Calculated properties

FrYTe4 (P4/nbm) | r²SCAN+rVV10 | Vzz(Fr) -16.6 ×10²¹ V/m² | EFG asymmetry parameter η at the Fr site 0.00 | Vzz(Y) 2.03 ×10²¹ V/m² | EFG asymmetry parameter η at the Y site 0.00 | Vzz(Te) 71.9 ×10²¹ V/m² | EFG asymmetry parameter η at the Te site 0.19
Tl6MoO12 (R-3) | r2SCAN meta-GGA | Vzz(Tl) -31.7 ×10²¹ V/m² | EFG asymmetry parameter η at the Tl site 0.63 | Vzz(Mo) 2.11 ×10²¹ V/m² | EFG asymmetry parameter η at the Mo site 0.00 | absolute value of eQV_zz/h at the molybdenum nucleus 1.12 MHz | highest pure quadrupole resonance frequency of molybdenum 0.336 MHz
Ca3MgAu2 (Immm) | r2SCAN meta-GGA | Vzz(Mg) 0.47 ×10²¹ V/m² | EFG asymmetry parameter η at the Mg site 0.69 | absolute value of eQV_zz/h at the magnesium nucleus 2.27 MHz | highest pure quadrupole resonance frequency of magnesium 0.633 MHz
MgInGaSe4 (I-4) | r²SCAN+rVV10 | Vzz(Se) -20.7 ×10²¹ V/m² | EFG asymmetry parameter η at the Se site 0.65
La2NiRh (Amm2) | r2SCAN meta-GGA | Vzz(Ni) 4.38 ×10²¹ V/m² | EFG asymmetry parameter η at the Ni site 0.52 | absolute value of eQV_zz/h at the nickel nucleus 17.1 MHz | highest pure quadrupole resonance frequency of nickel 8.95 MHz | Vzz(Rh) 4.95 ×10²¹ V/m² | EFG asymmetry parameter η at the Rh site 0.54
Rb2KGeBr5 (Cmc21) | r²SCAN+rVV10 | Vzz(K) 1.50 ×10²¹ V/m² | EFG asymmetry parameter η at the K site 0.51 | absolute value of eQV_zz/h at the potassium nucleus 2.19 MHz | highest pure quadrupole resonance frequency of potassium 1.14 MHz | Vzz(Ge) -4.91 ×10²¹ V/m² | EFG asymmetry parameter η at the Ge site 0.79
Fe2Ti3Sb(PO4)6 (P1) | r²SCAN+U | Vzz(Sb) -5.64 ×10²¹ V/m² | EFG asymmetry parameter η at the Sb site 0.31 | absolute value of eQV_zz/h at the antimony nucleus 74.0 MHz | highest pure quadrupole resonance frequency of antimony 21.8 MHz
Ag2AsS3 (Imm2) | r2SCAN meta-GGA | Vzz(Ag) 2.44 ×10²¹ V/m² | EFG asymmetry parameter η at the Ag site 0.75 | Vzz(As) 10.8 ×10²¹ V/m² | EFG asymmetry parameter η at the As site 0.85 | absolute value of eQV_zz/h at the arsenic nucleus 81.5 MHz | highest pure quadrupole resonance frequency of arsenic 45.4 MHz
ZrTi2AgN (P4/mmm) | r2SCAN meta-GGA | Vzz(Zr) -10.3 ×10²¹ V/m² | EFG asymmetry parameter η at the Zr site 0.00 | absolute value of eQV_zz/h at the zirconium nucleus 43.7 MHz | highest pure quadrupole resonance frequency of zirconium 13.1 MHz | Vzz(Ti) -7.96 ×10²¹ V/m² | EFG asymmetry parameter η at the Ti site 0.09
LiFeVSe3 (P2_1/m) | r2SCAN meta-GGA | Vzz(V) -4.36 ×10²¹ V/m² | EFG asymmetry parameter η at the V site 0.48 | absolute value of eQV_zz/h at the vanadium nucleus 5.49 MHz | highest pure quadrupole resonance frequency of vanadium 1.15 MHz
Rb2MgZr2Se6 (C2/m) | r²SCAN+rVV10 | Vzz(Rb) -5.90 ×10²¹ V/m² | EFG asymmetry parameter η at the Rb site 0.05 | absolute value of eQV_zz/h at the rubidium nucleus 19.0 MHz | highest pure quadrupole resonance frequency of rubidium 9.52 MHz | Vzz(Mg) -0.153 ×10²¹ V/m² | EFG asymmetry parameter η at the Mg site 0.32
CoNi5Pd2 (Immm) | r2SCAN meta-GGA | Vzz(Co) -1.85 ×10²¹ V/m² | EFG asymmetry parameter η at the Co site 0.86 | absolute value of eQV_zz/h at the cobalt nucleus 18.8 MHz | highest pure quadrupole resonance frequency of cobalt 3.71 MHz | Vzz(Pd) 4.57 ×10²¹ V/m² | EFG asymmetry parameter η at the Pd site 0.15
KLiO (Pnma) | r2SCAN meta-GGA | Vzz(K) -1.43 ×10²¹ V/m² | EFG asymmetry parameter η at the K site 0.53 | absolute value of eQV_zz/h at the potassium nucleus 2.08 MHz | highest pure quadrupole resonance frequency of potassium 1.09 MHz | Vzz(Li) 0.55 ×10²¹ V/m² | EFG asymmetry parameter η at the Li site 0.50
Y6Ag5Ga (Cmmm) | r2SCAN meta-GGA | Vzz(Ga) -1.15 ×10²¹ V/m² | EFG asymmetry parameter η at the Ga site 0.46 | absolute value of eQV_zz/h at the gallium nucleus 4.75 MHz | highest pure quadrupole resonance frequency of gallium 2.46 MHz
rubidium zirconium phosphate (RbZr2(PO4)3) (R-3c) | r2SCAN meta-GGA | Vzz(Rb) -6.51 ×10²¹ V/m² | EFG asymmetry parameter η at the Rb site 0.00 | absolute value of eQV_zz/h at the rubidium nucleus 21.0 MHz | highest pure quadrupole resonance frequency of rubidium 10.5 MHz | Vzz(Zr) -2.38 ×10²¹ V/m² | EFG asymmetry parameter η at the Zr site 0.00
Ba2MgAu4In3 (P-4m2) | r2SCAN meta-GGA | Vzz(Ba) -1.67 ×10²¹ V/m² | EFG asymmetry parameter η at the Ba site 0.24 | absolute value of eQV_zz/h at the barium nucleus 9.53 MHz | highest pure quadrupole resonance frequency of barium 4.81 MHz | Vzz(Mg) 1.52 ×10²¹ V/m² | EFG asymmetry parameter η at the Mg site 0.00